First-principles data

Q: What does DFT (LDA) give for InBAl2P4 (space group Pm)?
A: The conventional cell volume is 149.4 Å³ and the number of atoms in the cell is 8.

Task: estimate the PET-OMAD-S (machine-learned potential) result for SnSi7 (space group R3m).
Answer: conventional cell volume (hexagonal axes) 518.4 Å³, number of formula units Z 3 and volume per atom 21.60 Å³

Task: estimate the DFT-PBEsol result for PbGe3 (space group No. 63).
Answer: conventional cell volume 438.2 Å³ and number of atoms in the cell 16

Task: estimate the vdW-DF2 result for Ga3P2As (space group No. 156).
Answer: conventional cell volume 142.8 Å³ and number of formula units Z 1

Q: What does DFT (r2SCAN) give for beta-HGaO2 (space group No. 31)?
A: The conventional cell volume (8 atoms) is 63.11 Å³.

Task: estimate the r2SCAN+rVV10 result for LiAt (space group No. 186).
Answer: conventional cell volume (Z = 2) 141.6 Å³ and volume per atom 35.40 Å³

Q: What does DFT (r2SCAN) give for BaSrPt (space group Pnma)?
A: The conventional cell volume is 457.8 Å³ and the number of atoms in the cell is 12.

Q: What does MACE-MPA-0 (machine-learned potential) give for RbFeMo2O8 (space group No. 147) (remark: not the ground state)?
A: The conventional cell volume is 233.2 Å³, the number of atoms in the cell is 12 and the volume per atom is 19.43 Å³.

Q: What does DFT (LDA) give for Sc2InGaS6 (space group P-6m2)?
A: The conventional cell volume is 212.5 Å³ and the number of formula units Z is 1.

Task: estimate the DFT (r2SCAN) result for CaPt2Si (space group No. 180).
Answer: conventional cell volume 231.5 Å³ and number of formula units Z 3

Q: What does DFT (r2SCAN) give for Pt2ZrAl (space group No. 225)?
A: The conventional cell volume is 268.8 Å³ and the number of atoms in the cell is 16.

Task: estimate the rSCAN result for CsCl-type NbRu.
Answer: conventional cell volume (Z = 1) 31.47 Å³ and volume per atom 15.73 Å³

Task: estimate the SevenNet-l3i5+D3(BJ) (machine-learned potential) result for half-Heusler YPtSb.
Answer: conventional cell volume 280.5 Å³ and number of atoms in the cell 12

Task: estimate the MACE-MPA-0 (machine-learned potential) result for Sr2HfPbO6 (space group I4/m).
Answer: conventional cell volume 290.5 Å³ and number of formula units Z 2

Q: What does r2SCAN+D4 give for HgBr (space group I4/mmm)?
A: The conventional cell volume is 245.4 Å³ and the number of atoms in the cell is 8.

Task: estimate the DFT (r2SCAN) result for Nb2N3 (space group No. 71).
Answer: conventional cell volume 120.6 Å³ and number of atoms in the cell 10

Task: estimate the r2SCAN50 result for In4AlAs3Sb2 (space group Imm2).
Answer: conventional cell volume (20 atoms) 574.5 Å³

Task: estimate the DFT-PBEsol result for AlB2As3 (space group I-4m2).
Answer: conventional cell volume (12 atoms) 196.5 Å³ and volume per atom 16.37 Å³

Q: What does r2SCAN+rVV10 give for AgScSe2 (space group No. 166)?
A: The conventional cell volume (hexagonal axes) is 260.0 Å³ and the number of atoms in the cell is 12.

Task: estimate the hybrid DFT (HSE06) result for MgFeGaO4 (space group No. 74).
Answer: conventional cell volume 288.4 Å³ and number of atoms in the cell 28

Q: What does DFT (r2SCAN) give for RbCdSb (space group No. 194)?
A: The conventional cell volume is 224.8 Å³ and the number of formula units Z is 2.

Task: estimate the PBEsol+D3 result for ordered In0.5Ga0.5P0.5Sb0.5 (space group No. 46).
Answer: conventional cell volume 860.8 Å³, number of atoms in the cell 32 and volume per atom 26.90 Å³

Q: What does HISS give for MgCo2AsP (space group I4mm)?
A: The conventional cell volume is 131.3 Å³, the number of formula units Z is 2 and the volume per atom is 13.13 Å³.

Task: estimate the DFT (r2SCAN) result for Hf3Ti2Rh3 (space group P63/mcm).
Answer: conventional cell volume (16 atoms) 277.8 Å³

Q: What does DFT-PBEsol give for TiMoAs (space group P-62m)?
A: The conventional cell volume is 136.9 Å³ and the number of atoms in the cell is 9.

Q: What does RPBE give for ScCl3 (space group No. 148)?
A: The conventional cell volume (hexagonal axes) is 825.4 Å³, the number of formula units Z is 6 and the volume per atom is 34.39 Å³.

Q: What does DFT-PBE give for GeSb2Se2Te2 (space group No. 44)?
A: The conventional cell volume is 426.5 Å³ and the number of atoms in the cell is 14.

Q: What does DFT (r2SCAN) give for Sr3Sn2O7 (space group No. 65)?
A: The conventional cell volume is 347.2 Å³ and the number of formula units Z is 2.

Task: estimate the PET-MAD-S 1.6 (machine-learned potential) result for Ta (space group Pm-3n).
Answer: conventional cell volume 147.2 Å³ and number of atoms in the cell 8

Q: What does GFN1-xTB (tight binding) give for In4GaP4As (space group Imm2)?
A: The conventional cell volume is 515.0 Å³ and the number of formula units Z is 2.

Task: estimate the DFT-PBE result for bcc Fe (space group Im-3m).
Answer: conventional cell volume 22.63 Å³ and number of atoms in the cell 2

Task: estimate the DFT-PBEsol result for Pb3Cd2Se5 (space group R-3m).
Answer: conventional cell volume (hexagonal axes, 30 atoms) 775.0 Å³